Calculated properties

Ga3Mo4Se11 in P321, #150; hybrid DFT (HSE06); total spin moment per formula unit 0.00 μB
LaYS2 in R-3m; DFT (r2SCAN); net moment 0.00 μB per formula unit